Calculated properties

- YScTe2 (P-3m1): r2SCAN meta-GGA total magnetic moment 0.00 μB/formula unit
- SrCa2Fe6As6 (C2/m): r2SCAN meta-GGA total spin moment 0.00 μB per formula unit